First-principles data

- zinc blende ZnO: PBE+D4+U cell volume (Z = 4) 91.27 Å³
- AuAgW₁₆ (space group C2/m, No. 12): EAM (force field) cell volume (36 atoms) 584.0 Å³, volume per atom 16.22 Å³
- GaAg₂Y₃ (space group P4/mmm, No. 123): r²SCAN cell volume (Z = 1) 140.8 Å³, volume per atom 23.47 Å³
- Cu₄CsP₂ (space group R-3m, No. 166): r²SCAN cell volume (hexagonal axes) 378.8 Å³, number of atoms in the cell 21
- Sn₇Be₈SiAs₁₂P₄ (space group P1, No. 1): r2SCANh cell volume 673.9 Å³, number of formula units Z 1
- cubic CsGeBr3 (space group Pm-3m): r²SCAN cell volume (5 atoms) 171.7 Å³, volume per atom 34.34 Å³
- Fe6GaSi (space group P-6m2): PET-OMat-S (machine-learned potential) cell volume 93.54 Å³, number of atoms in the cell 8
- B2NAs (space group P-6m2): LDA cell volume (4 atoms) 51.23 Å³, volume per atom 12.81 Å³
- Ag₂TeI₆ (space group R-3, No. 148): rVV10 cell volume (hexagonal axes, 27 atoms) 971.3 Å³
- MnPdLaGe₂ (space group I-4m2, No. 119): GAM cell volume 201.3 Å³, number of atoms in the cell 10, volume per atom 20.13 Å³
- osbornite (TiN): LDA cell volume 72.97 Å³, number of atoms in the cell 8
- In₄YN₅ (space group I-4m2, No. 119): HISS cell volume (Z = 2) 313.6 Å³
- Fe₂PbTe₄ (space group C2/m, No. 12): r2SCAN+rVV10 cell volume (14 atoms) 431.6 Å³
- AlB2-type HfB2 (space group P6/mmm): r²SCAN cell volume (Z = 1) 29.58 Å³
- Ni₂NbHf₃ (space group Fmm2, No. 42): r²SCAN cell volume 409.7 Å³, number of atoms in the cell 24
- TiZnCuAgSe₄ (space group I-4, No. 82): PBEsol cell volume (Z = 2) 364.0 Å³, volume per atom 22.75 Å³
- Co₇Hf₄Ge₆ (space group Im-3m, No. 229): PET-MAD-S 1.6 (machine-learned potential) cell volume (34 atoms) 470.8 Å³, volume per atom 13.85 Å³
- CrTa₁₁Ge₂₄ (space group C222, No. 21): PBEsol cell volume (72 atoms) 1127 Å³
- Pd₂ScY (space group Fm-3m, No. 225): LDA cell volume 296.1 Å³, number of atoms in the cell 16
- In₂Cu₃Au (space group Amm2, No. 38): PBEsol cell volume 186.7 Å³, number of atoms in the cell 12
- MoSnS₃Se (space group P3m1, No. 156): vdW-DF cell volume (Z = 1) 142.1 Å³
- Ga₄InAs₅ (space group I-4, No. 82): PBEsol cell volume 473.2 Å³, number of formula units Z 2
- AlMo₂ (space group I4/mmm, No. 139): rVV10 cell volume (6 atoms) 95.36 Å³, volume per atom 15.89 Å³
- Bi₂Y₂Cs₂S (space group I4/mmm, No. 139): r2SCAN+rVV10 cell volume 541.1 Å³, number of atoms in the cell 14, volume per atom 38.65 Å³
- GaInMgO₄ (space group R3m, No. 160): r2SCANh cell volume (hexagonal axes, 21 atoms) 241.5 Å³
- AgV₇O₁₂ (space group C2/m, No. 12): PBE+U cell volume (Z = 2) 430.0 Å³
- ZrGa2 (space group P6/mmm): r²SCAN cell volume (Z = 1) 52.99 Å³
- Hf₂LaKO₆ (space group I-42m, No. 121): SevenNet-l3i5 (machine-learned potential) cell volume (Z = 2) 276.6 Å³
- Sn₂Si₅ (space group C2/m, No. 12): r2SCAN+rVV10 cell volume (28 atoms) 663.8 Å³, volume per atom 23.71 Å³
- PdRb₂C₂ (space group P-3m1, No. 164): PET-OMat-S (machine-learned potential) cell volume 136.8 Å³, number of atoms in the cell 5, volume per atom 27.35 Å³
- AlLi₂Na₃KAs₃ (space group P-1, No. 2): r²SCAN cell volume (20 atoms) 457.6 Å³
- ZnCo₂HfGe₂ (space group P-3m1, No. 164): MACE-MPA-0 (machine-learned potential) cell volume (Z = 1) 86.28 Å³